Simulation summary

amorphous La0.6Be0.4O1.3 on GaN by dielectric-dependent PBE0 (remark: a learned potential made the glass) → computed insulator band gap 5.746 eV
amorphous CaO on GaAs by dielectric-dependent PBE0 (remark: a learned potential made the glass; this method failed its lab check) → computed insulator band gap 4.768 eV
a-Al0.7Ta0.3O1.54N0.17 gate dielectric on Si by dielectric-dependent PBE0 (remark: a learned potential made the glass; this method failed its lab check) → computed insulator band gap 6.074 eV